Calculated properties

formula  symmetry  method  distance to the next valence band [eV]
K3Sm2ErO6  C2/m  DFT (r2SCAN)  0.00
K₆CaCl₈  Fm-3m, #225  r²SCAN+rVV10  0.00
C₆H₁₀N₈S₂  C2/c, #15  r²SCAN+rVV10  0.00
LiBaTaS4  P21/m  r²SCAN+rVV10  0.20
PrNd₂Pm₃N₆  C2/m, #12  DFT (r2SCAN)  0.00
LiInGa₂F₈  P-3, #147  DFT (r2SCAN)  2.56
CuScSnTe3  Cmcm  r²SCAN+rVV10  0.16
Sr6Cu(CN2)2N3  P21/c  DFT (r2SCAN)  0.00
C₃H₃O₂N₄I  P-1, #2  r²SCAN+rVV10  0.36
AcBiTiO6  P-31c  DFT (r2SCAN)  0.00
LiCaMoO4Cl  P21/m  DFT (r2SCAN)  0.03
Cs₃Rb₂ReO₆  C2/m, #12  DFT (r2SCAN)  0.01
C₂H₈CdCl₃N  P2₁/c, #14  r²SCAN+rVV10  0.00
Tl₂InAt₃  Immm, #71  r²SCAN+rVV10  0.82
Rb2Ca2BiP  P4mm  r²SCAN+rVV10  0.00
Ba3AlF9  Pnma  DFT (r2SCAN)  0.00
Cs₂PdBr₃Cl  Amm2, #38  r²SCAN+rVV10  0.03
LiMgAlF₆  P321, #150  DFT (r2SCAN)  0.00
LiAc₄AgO₈  Cmmm, #65  DFT (r2SCAN)  0.00
ordered CaZr₀.₂₅Ti₀.₇₅GeO₅  P-1, #2  DFT (r2SCAN)  0.13
SrPt(BO3)2  R-3  DFT (r2SCAN)  0.19
Cs₂LuP₂S₇  C2, #5  r²SCAN+rVV10  0.01
FrLiMgS₂  I-4m2, #119  r²SCAN+rVV10  0.00
C₁₈H₁₄BrNO₂  P-1, #2  r²SCAN+rVV10  0.03
MgB₂O(OH)₆  P4₂/n, #86  DFT (r2SCAN)  0.00
LaV₃O₉  C222₁, #20  DFT (r2SCAN)  0.00
orthorhombic Ba₂SiP₄  -  r²SCAN+rVV10  0.00
RaThSb₂  R-3m, #166  r²SCAN+rVV10  0.00
Rb₂PO₃  C2/m, #12  DFT (r2SCAN)  0.52
NaRaSb  P-62m, #189  r²SCAN+rVV10  0.20
C₂H₆TeI₂ (dimethyltellurium diiodide)  C2/c, #15  r²SCAN+rVV10  0.23
Y₂AgBiO₆  R3, #146  DFT (r2SCAN)  0.10